| compound | space group | theory | result |
|---|---|---|---|
| intermetallic Zr2NiPd | Pmc21 | PBEsol | conventional cell volume (8 atoms) 139.1 Å³ |
| Mg4InPSe4 | I4/mmm | r2SCAN+rVV10 | conventional cell volume (Z = 2) 481.4 Å³; volume per atom 24.07 Å³ |
| Cs5AgSb2 | R-3m | r2SCAN+rVV10 | conventional cell volume (hexagonal axes) 1073 Å³; number of atoms in the cell 24; volume per atom 44.70 Å³ |
| cesium yttrium cadmium selenide (CsYCdSe3) | Cmcm | PBE0 | conventional cell volume 776.2 Å³; number of atoms in the cell 24; volume per atom 32.34 Å³ |
| Rb12IClBr10 | C2/m | PBEsol | conventional cell volume 1637 Å³; number of formula units Z 2; volume per atom 34.10 Å³ |
| Be5Si2N6 | C2/c | HSE06 | conventional cell volume 1201 Å³; number of formula units Z 12; volume per atom 7.700 Å³ |
| α-molybdenum diboride | - | WC | conventional cell volume (Z = 1) 26.08 Å³ |
| rubidium gallium copper arsenide (RbGaCuAs2) | P-4m2 | LDA | conventional cell volume (Z = 1) 124.6 Å³; volume per atom 24.92 Å³ |
| Rb3La3US8 | R-3m | r2SCAN+rVV10 | conventional cell volume (hexagonal axes) 1431 Å³; number of formula units Z 3 |
| SiSn | R-3m | LAK | conventional cell volume (hexagonal axes) 340.0 Å³; number of formula units Z 6 |
| AgMo6Se8 Chevrel phase | - | r2SCAN+rVV10 | conventional cell volume (hexagonal axes, 45 atoms) 917.6 Å³; volume per atom 20.39 Å³ |
| intermetallic Ru4Zn3Sn | I4/mmm | PBEsol | conventional cell volume (16 atoms) 224.1 Å³ |
| BiOF | P3m1 | r2SCAN+D3(BJ) | conventional cell volume (Z = 1) 49.36 Å³ |
| scandium bismuth oxide (ScBiO4) | C2/c | HSE06 | conventional cell volume 286.5 Å³; number of formula units Z 4 |
| Fe3GeO6 | Cm | r2SCAN+U | conventional cell volume 224.2 Å³; number of atoms in the cell 20 |
| K5UO5 | C2/m | r2SCAN+U | conventional cell volume 421.1 Å³; number of atoms in the cell 22; volume per atom 19.14 Å³ |
| NaLiZnO2 | P3m1 | PBEsol | conventional cell volume (5 atoms) 53.88 Å³ |
| cadmium monoxide (CdO) | F-43m | PBEsol | conventional cell volume (Z = 4) 130.6 Å³; volume per atom 16.32 Å³ |
| LuSi2TaO8 | I-4m2 | MACE-MPA-0 (machine-learned potential) | conventional cell volume (24 atoms) 265.7 Å³ |
| intermetallic ScPt2Ag | P4/mmm | r2SCAN-L | conventional cell volume 66.55 Å³; number of atoms in the cell 4 |
| rock-salt HfC | Fm-3m | PBEsol | conventional cell volume (8 atoms) 97.76 Å³; volume per atom 12.22 Å³ |
| aluminium nitride (AlN) | Fm-3m | LDA | conventional cell volume 64.17 Å³; number of formula units Z 4; volume per atom 8.021 Å³ |
| rutile zinc(II) fluoride | - | PBEsol | conventional cell volume 69.51 Å³; number of formula units Z 2; volume per atom 11.59 Å³ |
| rock-salt ScN | Fm-3m | PBE | conventional cell volume (8 atoms) 91.75 Å³ |